NbMoCr3C2 (Cm), -2% uniaxial strain along [001]
functional: PBEsol
remark: doubtful: the average over energy may be far from the value at the Fermi level itself, and can even change the other way
DOS within ~0.2 eV of E<sub>F</sub>: 0.627 states/eV per atom

NbPd<sub>4</sub> (I4/m, No. 87), (100) surface plane, 12.5 Å film
functional: HSE06
DOS within ~0.2 eV of E<sub>F</sub>: 0.407 states/eV per atom

Zr<sub>6</sub>Ge<sub>2</sub>N (P-31m, No. 162), -2% biaxial strain in the (11-20) plane
functional: r2SCAN+SOC
DOS within ~0.2 eV of E<sub>F</sub>: 0.646 states/eV per atom

Nb<sub>2</sub>V<sub>3</sub>Mo (R-3m, No. 166)
functional: PBEsol
DOS within ~0.2 eV of E<sub>F</sub>: 0.832 states/eV per atom
Voigt–Reuss–Hill shear modulus: 64.60 GPa
E<sub>VRH</sub>: 175.8 GPa
elastic tensor component C<sub>11</sub>: 289.5 GPa
elastic tensor component C<sub>12</sub>: 165.5 GPa
elastic tensor component C<sub>13</sub>: 168.6 GPa

SrAlB<sub>2</sub>O<sub>6</sub> (R-3, No. 148), at 4 GPa
functional: PBEsol
DOS within ~0.2 eV of E<sub>F</sub>: 0.927 states/eV per atom

YZn<sub>2</sub>Al<sub>2</sub> (I4/mmm, No. 139)
functional: PBEsol+U+SOC
DOS within ~0.2 eV of E<sub>F</sub>: 0.263 states/eV per atom

Zr<sub>4</sub>NbC<sub>3</sub>N<sub>2</sub> (R-3m, No. 166)
functional: SG4
DOS within ~0.2 eV of E<sub>F</sub>: 0.230 states/eV per atom

Bi<sub>3</sub>Se<sub>4</sub> (R-3m, No. 166), -3% biaxial strain in the (0001) plane
functional: HSE06+D3(BJ)
remark: doubtful: the k-mesh, or the interpolation on it, may be too coarse
DOS within ~0.2 eV of E<sub>F</sub>: 0.292 states/eV per atom

Sc<sub>5</sub>PSe<sub>4</sub> (I4/m, No. 87), +1.6% uniaxial strain along [100], other dimensions held
functional: vdW-DF-cx
DOS within ~0.2 eV of E<sub>F</sub>: 0.498 states/eV per atom

V2TiMoSi4 (Pmm2)
functional: PBEsol
DOS within ~0.2 eV of E<sub>F</sub>: 0.646 states/eV per atom
Voigt–Reuss–Hill shear modulus: 41.36 GPa
E<sub>VRH</sub>: 115.2 GPa
Poisson's ratio from the Hill-averaged bulk and shear moduli: 0.393
v<sub>L</sub> (polycrystal): 6.558 km/s
transverse acoustic velocity v<sub>T</sub> in polycrystalline form: 2.758 km/s

Hf<sub>2</sub>InC MAX phase (P6<sub>3</sub>/mmc, No. 194), at 12 GPa
functional: PBEsol
DOS within ~0.2 eV of E<sub>F</sub>: 0.241 states/eV per atom

Fe<sub>2</sub>RhAu (I4/mmm, No. 139)
functional: PBEsol+SOC
DOS within ~0.2 eV of E<sub>F</sub>: 0.695 states/eV per atom
maximum local spin moment: 2.830 Bohr magnetons
maximum absolute local orbital moment: 0.054 Bohr magnetons